At the HSE06 level, the tin-vacancy pair (Sn(In)–Va(In)) in zinc-blende indium monophosphide (remark: Sn_In–v_In(+1) can rearrange into a lower defect; Sn_In–v_In can rearrange into a lower defect; v_In(0) can rearrange into a lower defect; the host may rearrange around v_In(0); v_In can rearrange into a lower defect) shows a pairing energy (energy cost of separating the pair) for EF at the VBM of 0.01 eV. At the PBEsol level, B1 Ga3 P4 in Amm2 (remark: doubtful) shows an electron effective mass of 0.38 mₑ. At the r2SCAN+SOC level, Ge1 Nb1 Pt1 in Pnma shows a DOS within ~0.4 eV of EF of 0.552 states/eV per atom. At the HSE06 level, Ba4 S3 Te1 in Cmmm shows a calculated VBM–CBM gap of 2.56 eV. According to r2SCAN+rVV10, OsNF3 in Cmcm has an E_above_hull of 21 meV atom⁻¹, an E_coh of 4.60 eV per atom, a mass density of 7.41 g/cm³ and a ΔHf (incl. SOC) of -1.394 eV per atom. At the BLYP level, Zn4S2SeTe in I-4 (remark: doubtful: it includes the strain energy of another functional's geometry) shows a heat of formation of -0.72 eV per atom. At the r²SCAN level, Ba1 In4 Rh1 in Cmcm shows an EFG tensor eigenvalue Vzz for Ba of 6.25 ×10²¹ V/m², an EFG asymmetry parameter η at the Ba site of 0.49, a magnitude of the Ba quadrupole coupling constant of 35.7 MHz, a highest-frequency Ba NQR line of 18.5 MHz, an EFG tensor eigenvalue Vzz for Rh of 1.48 ×10²¹ V/m² and an EFG asymmetry parameter η at the Rh site of 0.28. According to r²SCAN, PdCm2O4 in Cmce has a calculated band-gap energy (incl. SOC) of 0.00 eV. At the r2SCAN+rVV10 level, the (100) surface of L-Mg2NF shows a γ_surf of 1.22 J/m2. According to r2SCAN+rVV10, Ba2 Hf1 S4 in P21/m has a shortest Hf–S bond length of 2.36 Å and a shortest Ba–S bond length of 3.14 Å. At the PBEsol level, dimagnesium silicate in Fd-3m (+3% uniaxial strain along [111]) shows a lowest q = 0 optical phonon frequency ν_opt (minus sign if imaginary) of 192.6 1/cm, a κl,avg (300 K) of 24.90 W m⁻¹ K⁻¹, a lattice thermal conductivity κ⊥ (normal to c) at 300 K of 25.26 W m⁻¹ K⁻¹, a lattice contribution to the c-axis thermal conductivity at 300 K of 24.19 W m⁻¹ K⁻¹ and a direction-averaged lattice contribution to the thermal conductivity at 300 K with every element isotopically pure of 25.52 W m⁻¹ K⁻¹. Experimentally, unstrained Mg2SiO4 (forsterite, Pnma) has a thermal conductivity of 3.46 W/(m K) (ceramic), a thermal conductivity of 5.573 W/(m K) and a thermal conductivity of 5.06 W/(m K). According to HSE03, Al2 Co1 Zn1 in Cmcm has a net spin moment of 0.21 μB per atom.